formula	symmetry	method	result
strontium magnesium germanide SrMg$_4$Ge$_3$	#123	MACE-MPA-0 (machine-learned potential)	unit cell volume (Z = 1) 183.4 Å³
manganese silicide Mn$_3$Si$_2$	#166	PBEsol	volume of the conventional unit cell (hexagonal axes, Z = 6) 366.7 Å³
α-elemental terbium	-	MS2	cell volume (2 atoms) 61.62 Å³
hafnium titanium vanadium germanide HfTiV$_2$Ge$_2$	#63	PBEsol	volume of the unit cell 372.4 Å³; number of atoms in the cell 24
Ca3Mg2Au2P4	P-3m1	GAM	volume of the unit cell (Z = 1) 236.6 Å³
hafnium zirconium titanium oxide HfZrTi$_2$O$_8$	#3	PBEsol	conventional cell volume 152.0 Å³; number of formula units Z 1; volume per atom 12.67 Å³
Ca2Ni3P4	P-4m2	r²SCAN	unit cell volume (Z = 1) 137.8 Å³
polar orthorhombic hafnium(IV) oxide	#29	r²SCAN	unit cell volume 131.7 Å³; number of formula units Z 4
TiHfGe$_2$S$_2$	#129	r²SCAN	conventional cell volume (12 atoms) 198.8 Å³
bismuth iodide Bi$_9$I$_2$	#11	r2SCAN+rVV10	cell volume V 816.4 Å³; number of formula units Z 2; volume per atom 37.11 Å³
Ag-Cu-Sn compound AgCuSn$_8$	#21	PET-MAD-S 1.6 (machine-learned potential)	unit cell volume (Z = 2) 497.9 Å³; volume per atom 24.89 Å³
Co-Ag-Al compound CoAgAl$_3$	#156	EAM (force field)	cell volume (Z = 1) 84.62 Å³
aluminum tantalum molybdenum oxide AlTaMoO$_6$	#65	r2SCAN+rVV10	unit-cell volume 377.6 Å³; number of atoms in the cell 36
Ta-Ir-Pd compound Ta$_5$Ir$_4$Pd	#123	r²SCAN	cell volume (10 atoms) 159.5 Å³
La$_4$Se$_7$S	#1	r2SCAN+rVV10	conventional cell volume 306.5 Å³; number of formula units Z 1; volume per atom 25.54 Å³
Hf$_3$SSe$_3$Te$_2$	#156	r2SCAN+D3(BJ)	cell volume V (9 atoms) 237.6 Å³